Al2Sr3N4 [Pnna]
functional: HSE
calculated direct band gap: 3.08 eV

Cs2LiLuCl6 [Fm-3m]
functional: HSE
calculated direct band gap: 6.72 eV
calculated band gap with SOC: 6.64 eV

pyrochlore Mn2Tm2O7
functional: HSE
remark: 4f levels left out
calculated direct band gap: 2.81 eV

BiTlP2S7 [P21/c]
functional: HSE
calculated direct band gap: 3.09 eV
calculated band gap with SOC: 2.31 eV
calculated Eg^dir (with SOC): 2.31 eV

C10H16N4Se3 [P21]
functional: HSE
calculated direct band gap: 3.23 eV
calculated band gap with SOC: 3.05 eV

ScSmS3 [Pnma]
functional: HSE06+D3
remark: 4f levels left out
calculated direct band gap: 0.96 eV

CoSr2H5 [I4mm]
functional: HSE
calculated direct band gap: 1.25 eV
calculated band gap with SOC: 0.89 eV

Bi4TaV3O16 [P2]
functional: r2SCAN+U
calculated direct band gap: 2.49 eV